Simulation summary

ferropseudobrookite (iron dititanate)
functional: r2SCAN+U
net magnetic moment μ: 0.0 μB per atom

orthorhombic Ti₃NbAs₂ in Pmm2, no. 25
functional: DFT-r2SCAN
net magnetic moment μ: 0.0 μB per atom

β-nickel(II) oxalate
functional: r2SCAN+U
net magnetic moment μ: 0.0 μB per atom

tetragonal KLa₂AlSe₅ in I4/mcm, no. 140
functional: DFT-r2SCAN
net magnetic moment μ: 0.0 μB per atom

cubic Ti₇TaN₈ in Fm3̄m, no. 225
functional: DFT-r2SCAN
net magnetic moment μ: 0.0 μB per atom

triclinic Ca₂Cu(PO₄)₂ in P1̄, no. 2
functional: DFT-r2SCAN
net magnetic moment μ: 0.1 μB per atom

SnS in R3m
functional: r2SCAN+rVV10
net magnetic moment μ: 0.0 μB per atom

orthorhombic MnScInTe₃ in Pnma, no. 62
functional: r2SCAN+rVV10
net magnetic moment μ: 0.0 μB per atom

monoclinic La₄ZnC in C2/c, no. 15
functional: DFT-r2SCAN
net magnetic moment μ: 0.0 μB per atom

rhombohedral Cr₂VMoO₆ in R3, no. 146
functional: r2SCAN+U
net magnetic moment μ: 0.1 μB per atom

cubic AgMg₆ScS₈ in Fm3̄m, no. 225
functional: DFT-r2SCAN
net magnetic moment μ: 0.0 μB per atom

orthorhombic NaFeSnO₄ in Pnma, no. 62
functional: r2SCAN+U
net magnetic moment μ: 0.0 μB per atom

cubic VInF₃ in Pm3̄m, no. 221, biaxially strained by -3% in the (111) plane
functional: PBEsol+SOC
net magnetic moment μ: 0.0 μB per atom

orthorhombic RbCeFeS₃ in Cmcm, no. 63
functional: r2SCAN+rVV10
net magnetic moment μ: 0.5 μB per atom

orthorhombic V₅GaC₂ in Immm, no. 71
functional: DFT-r2SCAN
net magnetic moment μ: 0.0 μB per atom

cubic Na₁₆In₄GeTe₁₂ in I23, no. 197
functional: DFT-HSE06
net magnetic moment μ: 0.0 μB per atom

wurtzite zinc telluride
functional: r2SCAN+rVV10
net magnetic moment μ: 0.0 μB per atom

trigonal LaTiTaO₆ in P312, no. 149
functional: DFT-r2SCAN
net magnetic moment μ: 0.0 μB per atom

Zr2TiInN in P4/mmm
functional: DFT-r2SCAN
net magnetic moment μ: 0.0 μB per atom

2H-VS2 in P63/mmc
functional: DFT-r2SCAN
net magnetic moment μ: 0.3 μB per atom

tetragonal Ca₂BiBr in I4₁/amd, no. 141
functional: r2SCAN+rVV10
net magnetic moment μ: 0.0 μB per atom

monoclinic VSCl in C2/m, no. 12, two-dimensional crystal, 1L
functional: rVV10
net magnetic moment μ: 0.2 μB per atom

monoclinic CdZr(AsO₄)₂ in C2/m, no. 12
functional: DFT-r2SCAN
net magnetic moment μ: 0.0 μB per atom

tetragonal LaTiCo in P4/nmm, no. 129
functional: DFT-r2SCAN
net magnetic moment μ: 0.0 μB per atom

tetragonal La₂Sc₂O in P4/mmm, no. 123
functional: DFT-r2SCAN
net magnetic moment μ: 0.0 μB per atom

triclinic C₁₈H₃₈Cl₄CrO₄Zn₂ in P1̄, no. 2
functional: r2SCAN+rVV10
net magnetic moment μ: 0.1 μB per atom

orthorhombic NaLiCaPd₂ in Pnma, no. 62
functional: DFT-r2SCAN
net magnetic moment μ: 0.0 μB per atom

monoclinic MnRh₂Pt₈ in C2/m, no. 12
functional: DFT-r2SCAN
net magnetic moment μ: 0.0 μB per atom

triclinic CuMnF₆ in P1̄, no. 2
functional: r2SCAN+U
net magnetic moment μ: 0.0 μB per atom

tetragonal Sc₂ZrP₂ in P4/mbm, no. 127
functional: DFT-r2SCAN
net magnetic moment μ: 0.0 μB per atom

sulvanite Cu₃NbTe₄
functional: DFT-r2SCAN
net magnetic moment μ: 0.0 μB per atom

hexagonal Fe₆Ge₂B in P6̄2m, no. 189
functional: DFT-r2SCAN
net magnetic moment μ: 1.5 μB per atom